| formula | space group | theory | HSE06 birefringence | refractive index from the HSE06 hybrid functional |
|---|---|---|---|---|
| P2Pd3S8 | P-3m1 | HSE06, on the structure from r2SCAN+rVV10, of the electrons alone, at long wavelengths | 0.088 | 2.404 |
| AsSSbTe2 | P3m1 | HSE06, on the structure from r2SCAN+rVV10, of the electrons alone, at long wavelengths | 1.755 | 4.821 |